Calculations on Ag3PO4 (P-43n) with PBE+D3 yield a unit-cell volume of 219.7 Å³ and a number of atoms in the cell of 16.
Calculations on La2Sn2Te (Amm2) with r2SCAN meta-GGA yield a volume of the unit cell (Z = 4) of 642.4 Å³.
With r2SCAN meta-GGA, we obtain for BaCuO4 (P-1) a unit-cell volume (12 atoms) of 171.5 Å³.
Calculations on NaFeO2 (I-4m2) with r2SCAN+U yield a unit cell volume (32 atoms) of 516.2 Å³ and a volume per atom of 16.13 Å³.
With HSE12, we obtain for In2N (P63mc) a cell volume (Z = 2) of 101.8 Å³ and a volume per atom of 16.97 Å³.
Calculations on HfZrTi2O8 (Pmm2) with MACE-MPA-0+D3(BJ) (machine-learned potential) yield a unit-cell volume of 156.1 Å³ and a number of atoms in the cell of 12.
With DFT (PBEsol), we obtain for YGe3 (Cmcm) a unit cell volume of 320.3 Å³, a number of atoms in the cell of 16 and a volume per atom of 20.02 Å³.
Calculations on CdZn4O5 (R3m) with SevenNet-0 (machine-learned potential) yield a cell volume V (hexagonal axes) of 397.7 Å³ and a number of formula units Z of 3.
With DFT (PBEsol), we obtain for Ba2Ag2AsSb (Amm2) a volume of the unit cell of 342.8 Å³ and a number of atoms in the cell of 12.
With DFT (PBE), we obtain for NiAs-type PtSn (P63/mmc) a unit cell volume of 83.53 Å³ and a number of atoms in the cell of 4.
With PET-OMAD-S (machine-learned potential), we obtain for In5Bi3 (I4/mcm) a volume of the unit cell of 891.7 Å³ and a number of atoms in the cell of 32.
Calculations on B1 SrO with HSE06 hybrid DFT yield a unit cell volume of 137.0 Å³, a number of atoms in the cell of 8 and a volume per atom of 17.12 Å³.
Calculations on VRhPt6 (P4/mmm) with r2SCAN meta-GGA yield a conventional cell volume (8 atoms) of 118.6 Å³.
Calculations on KCa(NH2)3 (P21/c) with r2SCAN meta-GGA yield a cell volume (44 atoms) of 483.6 Å³.
Calculations on VPd5Zn (P4/mmm) with r2SCAN meta-GGA yield a unit cell volume (Z = 1) of 105.9 Å³.
Calculations on Cu2CoB2O6 (P21/c) with r2SCAN+U yield a unit cell volume of 437.8 Å³ and a number of formula units Z of 4.